First-principles data

monoclinic Sr3CuSb2O9 (C2/m, #12) was studied in r²SCAN+U, where its conventional cell volume equals 384.0 Å³, its number of formula units Z equals 2 and its volume per atom equals 12.80 Å³.

tetragonal Ba2PbO (I4/mcm, #140) was studied in DFT (PBE), where its conventional cell volume equals 562.4 Å³, its number of atoms in the cell equals 16 and its volume per atom equals 35.15 Å³.

Within DFT (PBEsol), monoclinic TiZr5C6 (C2/m, #12) is found to have a conventional cell volume of 295.3 Å³ and a number of formula units Z of 2.

HfNb2TaC4 (P2/m) was studied in r²SCAN+SOC, where its conventional cell volume equals 91.77 Å³ and its number of atoms in the cell equals 8.

monoclinic Hg4Zn2SeTe5 (Cm, #8) was studied in PET-MAD-S 1.6 (machine-learned potential), where its conventional cell volume equals 768.2 Å³, its number of formula units Z equals 2 and its volume per atom equals 32.01 Å³.

Within PET-OMAD-S (machine-learned potential), YAlN2 (P3m1) is found to have a conventional cell volume (4 atoms) of 56.39 Å³ and a volume per atom of 14.10 Å³.

Within PET-MAD-S 1.6 (machine-learned potential), NaKMg2BiSb (Aem2) is found to have a conventional cell volume of 1463 Å³ and a number of formula units Z of 8.

Ca3MgO12 (C2) was studied in DFT (PBEsol), where its conventional cell volume equals 360.2 Å³ and its number of atoms in the cell equals 32.